DFT results

Within r2SCAN, In₅Ca₆ [#71] is found to have a minimum calcium–indium bond distance d_min of 3.27 Å.
NpSc₃Tl₄Te₈ [#166] was studied in r2SCAN+rVV10, where its minimum scandium–tellurium bond distance d_min equals 2.96 Å, its minimum neptunium–tellurium bond distance d_min equals 3.10 Å and its minimum thallium–tellurium bond distance d_min equals 3.32 Å.
La2NiFeO6 [C2/m] was studied in r2SCAN+U, where its minimum iron–oxygen bond distance d_min equals 1.95 Å, its minimum nickel–oxygen bond distance d_min equals 1.99 Å and its minimum lanthanum–oxygen bond distance d_min equals 2.40 Å.
AuCo₅La₁₂ [#12] was studied in r2SCAN, where its minimum lanthanum–cobalt bond distance d_min equals 2.46 Å and its minimum lanthanum–gold bond distance d_min equals 2.88 Å.
Within r2SCAN, AgPd5Se8 [F-43m] is found to have a minimum palladium–selenium bond distance d_min of 2.51 Å and a minimum silver–selenium bond distance d_min of 2.56 Å.
Ba5Sr2 [R-3m] was studied in r2SCAN, where its minimum barium–strontium bond distance d_min equals 4.22 Å and its distance between nearest barium atoms equals 4.30 Å.
BiIn₂Pu [#123] was studied in r2SCAN+rVV10, where its distance between nearest indium atoms equals 3.28 Å and its minimum plutonium–bismuth bond distance d_min equals 3.28 Å.
FeNi₂Ge [#123] was studied in r2SCAN, where its minimum iron–germanium bond distance d_min equals 2.53 Å and its distance between nearest nickel atoms equals 2.53 Å.
Within r2SCAN+rVV10, AuAg₂GeSe₄ [#82] is found to have a minimum germanium–selenium bond distance d_min of 2.39 Å, a minimum gold–selenium bond distance d_min of 2.56 Å and a minimum silver–selenium bond distance d_min of 2.59 Å.
Ir₂YLaP₂O₂ [#99] was studied in r2SCAN, where its minimum yttrium–oxygen bond distance d_min equals 2.25 Å, its minimum iridium–phosphorus bond distance d_min equals 2.36 Å and its minimum lanthanum–oxygen bond distance d_min equals 2.36 Å.
Mg₇Ca₂ [#166] was studied in r2SCAN, where its distance between nearest magnesium atoms equals 3.05 Å and its minimum calcium–magnesium bond distance d_min equals 3.55 Å.
double perovskite barium indium tantalate was studied in r2SCAN, where its minimum tantalum–oxygen bond distance d_min equals 1.99 Å, its minimum indium–oxygen bond distance d_min equals 2.16 Å and its minimum barium–oxygen bond distance d_min equals 2.94 Å.